{"compound": "Cs2BaCdBiAs", "space_group": "Pmc21, No. 26", "method": "HSE06 with spin-orbit coupling", "band gap with spin-orbit coupling in HSE06 [eV]": 0.38, "spin splitting at the valence edge in HSE06 [meV]": 65, "linear coefficient of the valence edge's spin splitting in HSE06 [eV Å]": 1.99, "share of Rashba's pattern in the valence edge's spins in HSE06 [%]": 50, "share of the valence edge's spins on one axis in HSE06 [%]": 100, "overall share of the valence edge's spins on one axis in HSE06 [%]": 100}